We ran MS-PBEl on rock-salt ZnSe and found that its density of states within about 0.2 eV of the Fermi energy is 0.327 states/eV per atom and its average Fermi velocity is 4.491 10⁵ m/s.

We ran GGA-PBEsol on FePt6Ni in P4/mmm and found that its density of states within about 0.2 eV of the Fermi energy is 1.134 states/eV per atom and its max. atomic spin moment ms is 3.133 μ_B.

We ran HSE on cubic BaSrMg in F-43m (in the BaSrIn lattice) and found that its density of states within about 0.2 eV of the Fermi energy is 1.371 states/eV per atom and its average Fermi velocity is 2.990 10⁵ m/s.

We ran GGA-PBEsol on CoB in Pnma (-1.5% biaxial strain in the (010) plane) and found that its density of states within about 0.2 eV of the Fermi energy is 0.173 states/eV per atom, its strain energy is 5.696 meV/atom and its half-trace of the in-plane stress tensor (compression negative) is -8.338 GPa.

We ran BEEF-vdW on trigonal Al2Ge in P-3m1 and found that its density of states within about 0.2 eV of the Fermi energy is 0.370 states/eV per atom and its average Fermi velocity is 10.68 10⁵ m/s.

We ran r²SCAN+rVV10 on trigonal Pt2ZrS3Te3 in P3m1 and found that its density of states within about 0.2 eV of the Fermi energy is 0.334 states/eV per atom.

We ran vdW-DF3-opt1 on an orthorhombic V3Ru(001) slab in Cmcm (film 4.2 angstroms in thickness) and found that its density of states within about 0.2 eV of the Fermi energy is 1.501 states/eV per atom.

We ran GGA-PBEsol on orthorhombic TaWMo4 in Cmmm and found that its density of states within about 0.2 eV of the Fermi energy is 0.489 states/eV per atom.

We ran MS-B86bl on tetragonal CaNiZnSi2 in I-4m2 and found that its density of states within about 0.2 eV of the Fermi energy is 0.376 states/eV per atom.

When ZnIn2 in Cmmm is calculated with rev-vdW-DF2, the density of states within about 0.2 eV of the Fermi energy is 0.427 states/eV per atom.

When the (101) surface of Nb4NiAs in P4/mcc (3.9 Å film) is calculated with GGA-PBEsol, the density of states within about 0.2 eV of the Fermi energy is 0.977 states/eV per atom.

We ran LDA (VWN) on tetragonal NbCoNO in P4/nmm and found that its density of states within about 0.2 eV of the Fermi energy is 0.435 states/eV per atom.